{"compound": "In2SbSe", "space_group": "P4/mmm", "method": "r²SCAN+rVV10", "formation energy from the elements [eV per atom]": -0.36}
{"compound": "YAgSe2", "space_group": "P-421m", "method": "r2SCAN meta-GGA", "formation energy from the elements [eV per atom]": -1.45}
{"compound": "FrBO2", "space_group": "R-3c", "method": "r2SCAN meta-GGA", "formation energy from the elements [eV per atom]": -2.38}
{"compound": "L12 Pd3Sn", "method": "r²SCAN, corrected for spin-orbit coupling", "formation energy from the elements [eV per atom]": -0.49}
{"compound": "MgFeInO4", "space_group": "P21/m", "method": "r²SCAN+U", "formation energy from the elements [eV per atom]": -2.17}
{"compound": "Sc5NiGa2", "space_group": "Pbam", "method": "r2SCAN meta-GGA", "formation energy from the elements [eV per atom]": -0.49}
{"compound": "Pb4PuTe5", "space_group": "I4/mmm", "method": "r²SCAN+rVV10", "formation energy from the elements [eV per atom]": -0.67}
{"compound": "Ti11Rh4Zn9", "space_group": "Cmmm", "method": "r2SCAN meta-GGA", "formation energy from the elements [eV per atom]": -0.43}